First-principles data

Task: estimate the r²SCAN result for LuAgSe2 [P212121].
Answer: average Bader volume per Ag atom 21.3 Å³, average Bader volume per Lu atom 14.5 Å³ and average Bader volume per Se atom 30.0 Å³